Calculated properties

Task: estimate the r2SCAN result for B4 magnesium monoxide (at 600 K).
Answer: frequency at 50% cumulative lattice thermal conductivity for 100 nm grains 209 cm^-1 and frequency at 90% cumulative lattice thermal conductivity for 100 nm grains 382 cm^-1

Q: What does r2SCAN+U+rVV10 give for low-temperature chromic iodide (at 600 K)?
A: The frequency at 50% cumulative lattice thermal conductivity for 100 nm grains is 38 cm^-1 and the frequency at 90% cumulative lattice thermal conductivity for 100 nm grains is 86 cm^-1.